Computed values

According to r2SCAN, C4 Pd1 Sc3 [Immm, no. 71] has an unscreened intraband plasma energy of 2.89 eV, a lowest of the three principal unscreened plasma energies of 1.84 eV, a lowest volume plasmon energy Ep of 12.63 eV, a plasmonic figure of merit −ε′/ε″ at 633 nm of 0.17, a solar absorptance at zero transmittance of 52 % and a visible light transmittance of a 10 nm film of 43 %.